FeGaO3 (gallium ferrite) (R32, rhombohedral) by PBEsol+U => magnetic moment per formula unit 0.00 μB
TlAlS2 (I4/mcm, tetragonal) by r²SCAN+rVV10 => magnetic moment per formula unit 0.00 μB
Mn2RhB2 (Cmmm, orthorhombic) by PBEsol+SOC (remark: another spin order may be lower) => magnetic moment per formula unit 5.56 μB
K2PbTe2 (C2/c) by r²SCAN+rVV10 => magnetic moment per formula unit 0.00 μB
Li6Ti2VF18 (P-3) by r2SCAN (remark: another spin order may be lower) => magnetic moment per formula unit 1.00 μB
La2Mg3Ge3 (P2/m, monoclinic) by r2SCAN => magnetic moment per formula unit 0.00 μB
Fe6InGa3Al2 (Cm, monoclinic) by r2SCAN (remark: another spin order may be lower) => magnetic moment per formula unit 14.85 μB
K3CrF6 (Fm-3m, cubic) by r2SCAN => magnetic moment per formula unit 3.0 μB
FeAl (Pm-3m) by SCAN (remark: other calculations of this phase find no net moment) => magnetic moment per formula unit 0.75 μB
ErOs2 (Fd-3m, cubic) by HSE06 (remark: other calculations of this phase find no net moment) => magnetic moment per formula unit 2.77 μB
MgVI4 (R-3m, rhombohedral) by LDA => magnetic moment per formula unit 3.0 μB
Y2TiNbGe2 (P-4m2, tetragonal) by LDA => magnetic moment per formula unit 0.00 μB
La2FeAlO6 (R-3, rhombohedral) by r²SCAN+U => magnetic moment per formula unit 0.00 μB
Ba2SrTl (I4/m) by r²SCAN+rVV10 => magnetic moment per formula unit 0.50 μB
PbHfO3 (lead hafnate) (P2_1/c, monoclinic) by r2SCAN => magnetic moment per formula unit 0.00 μB
K2NiI6 (Fm-3m) by r²SCAN+rVV10 => magnetic moment per formula unit 0.23 μB
Co3PdNi (Cmcm, orthorhombic) by HSE06 (remark: another spin order may be lower) => magnetic moment per formula unit 6.93 μB
TaReO6 (R3, rhombohedral) by PBEsol => magnetic moment per formula unit 0.00 μB
Os3Si4As3 (Im-3m) by r²SCAN+rVV10 => magnetic moment per formula unit 0.00 μB
UIrGe (P-62m, hexagonal) by r2SCAN => magnetic moment per formula unit 2.22 μB
IrCo3Ni (Cm, monoclinic) by GAM (remark: another spin order may be lower) => magnetic moment per formula unit 6.87 μB
Zr9O (C2/m, monoclinic) by PBEsol => magnetic moment per formula unit 0.00 μB
Co5CdO8 (F-43m, cubic) by r2SCAN (remark: another spin order may be lower) => magnetic moment per formula unit 3.00 μB
LiBiCl4 (P2_1/c, monoclinic) by r²SCAN+rVV10 => magnetic moment per formula unit 0.00 μB